| Formula | Space group | Method | Remark | Total magnetic moment [μB per formula unit] |
|---|---|---|---|---|
| triclinic Ti2Mg2XeF14 | P-1 | r2SCAN | - | 0.00 |
| C10H22MnN4O16P4 | P-1 | mBJ | - | 5.00 |
| L12 Pd3Ti | Pm-3m | r2SCAN | - | 0.00 |
| rhombohedral lanthanum copper bismuth antimonide (La3Cu3BiSb3) | R3c | HSE06 | - | 0.00 |
| tetragonal intermetallic CrAl4 | I4/m | HSE06 | other calculations of this phase find no net moment | 0.64 |
| monoclinic lithium chromium fluoride (LiCrF4) | P21/c | r²SCAN+U | - | 0.00 |
| triclinic C15H14BrMnN2O3S | P-1 | r²SCAN+rVV10 | - | 0.00 |
| Sr8Pa3RuF44 | P1 | r2SCAN | the magnetic order is undecided | 3.00 |
| tetragonal intermetallic Ir4Co5Ni | P4/mmm | BEEF-vdW | another spin order may be lower | 8.10 |
| cubic manganese vanadium oxide (MnV2O4) | Fd-3m | PBEsol | not the ground state | 8.52 |
| tetragonal titanium vanadium oxide (TiVO4) | I-4m2 | PBE | - | 1.00 |
| rhombohedral TiHf4Sc2RbN8 | R-3m | r2SCAN | - | 0.00 |